1. monoclinic Rb₃Mn₂S₄ [C2/c]: r²SCAN+rVV10 Fermi-level density of states 0.37 per eV per atom
2. orthorhombic Pd₃BiP [Imma]: r²SCAN cell volume per atom 18.7 A^3/atom
3. Y4Mg3Ir [P4/mmm]: r²SCAN number of electrons in occupied 4d states per Y atom 2.4, normalized first moment of the occupied Y 4d projected density of states about EF -1.52 eV, number of electrons in occupied 5d states per Ir atom 8.1, normalized first moment of the occupied Ir 5d projected density of states about EF -2.51 eV
4. trigonal Cs₂In₆Ge₃Te₁₄ [P3̄m1]: r²SCAN+rVV10 Bader partial charge averaged over Cs sites 0.84 e, Bader partial charge averaged over In sites 0.79 e, Bader partial charge averaged over Ge sites 0.39 e, Bader partial charge averaged over Te sites -0.54 e
5. (210) cubic strontium hafnate surface [Pm3̄m], outermost layer SrO, subsurface HfO₂, from the bulk band edges: HSE06 E_vac − E_VBM 5.00 eV
6. orthorhombic CuGeIrS₄ [Imma]: r²SCAN K0 108 GPa
7. Sc3Hf3FeBi2 [P-62m]: r²SCAN + spin-orbit coupling MAE density -0.55 MJ/m³, magnetocrystalline anisotropy (MCA) -0.70 meV per magnetic atom, spin-only saturation magnetization μ₀M_s 0.18 T
8. tetragonal Y₈Ge₅As [I4̄]: r²SCAN heat of formation -1.08 eV per atom
9. manganese aluminum boride MAB phase [Cmmm], uniaxial strain ε = -2% along [100]: LDA total magnetic moment per atom 0.13 μB/atom
10. InHf4Te8 [R-3m]: r²SCAN+rVV10 reflectivity (450 nm) 27 %, reflectivity (550 nm) 37 %, reflectivity (633 nm) 43 %, reflectivity (650 nm) 44 %
11. Zr3NbN4 [R-3m], (11-20) surface, 6.4 Å film: HISS electronic DOS in a window of about ±0.2 eV centered on the Fermi energy 0.361 states/eV per atom
12. trigonal BTeF [P3m1]: rev-vdW-DF2 lowest optical phonon frequency at Γ (imaginary shown as negative) 180.5 cm^-1
13. rhombohedral Na₃Rh₃SnO₈ [R3̄m]: r²SCAN energy separation ΔE to the next valence band 0.13 eV
14. Mn5Fe2 [C2/c]: r²SCAN logarithmic volume derivative of the magnetic moment 0.79, bulk modulus under hydrostatic loading 90.8 GPa
15. melt-quenched amorphous Si₀.₃₅Al₀.₃₄La₀.₃₁O₁.₆₇: r²SCAN (remark: a learned potential made the glass) total dielectric constant (electronic + ionic) 12.105
16. ZrAl3-type Pd3Tl [I4/mmm]: r²SCAN Fermi-level density of states 0.20 per eV per atom
17. orthorhombic LuIrSi [Pnma], holes in the valence band: HSE06 + spin-orbit coupling thermoelectric power (TEP) at 600 K with doping of 1e+18 per cubic centimetre -12 μV K⁻¹, thermoelectric power (TEP) at 600 K with doping of 1e+19 per cubic centimetre -12 μV K⁻¹, thermoelectric power (TEP) at 600 K with doping of 1e+20 per cubic centimetre -11 μV K⁻¹, thermoelectric power (TEP) at 600 K with doping of 1e+21 per cubic centimetre 0 μV K⁻¹
18. rhombohedral In₄Al₃N₇ [R3m]: PBEsol+D3(BJ) cell volume per atom 13.2 A^3/atom
19. rhombohedral Zr₂VMn [R3̄m], at the lattice parameters of Zr₂VW: v2-sregTM total magnetic moment per atom 0.01 μB/atom
20. orthorhombic ordered InSn₀.₅Si₀.₅P₂ [Fmm2], at T = 600 K: r²SCAN (remark: metallic, and in good metals electrons carry most of the heat; the lattice part leaves out scattering by electrons, so may be too high) κph ∥ a 4.1 W/m-K, lattice thermal conductivity along [010] 3.9 W/m-K, κL along c 3.1 W/m-K
21. monoclinic Ba₂RhSn₂ [C2/m]: r²SCAN avg. Im ε_inter for λ from 800 to 2500 nm 22
22. La2B3Cl [P-6m2]: r²SCAN Bader partial charge averaged over La sites 1.39 e, Bader partial charge averaged over B sites -0.63 e, Bader partial charge averaged over Cl sites -0.90 e
23. cubic SrSnF₆ [Fm3̄m]: r²SCAN (remark: has imaginary modes; without LO-TO splitting) highest phonon wavenumber at q = 0 (without LO–TO splitting) 615 cm^-1
24. rhombohedral Zr₂V₃W [R3̄m]: r²SCAN unscreened free-carrier plasma energy ħω_p 3.65 eV, unscreened plasma energy (minimum over polarisation directions) 3.54 eV, lowest-energy plasmon 10.18 eV, percentage of solar radiation absorbed by an opaque slab 37 %, VLT (10 nm film) 13 %, spectral width of the indefinite-permittivity range 0.00 eV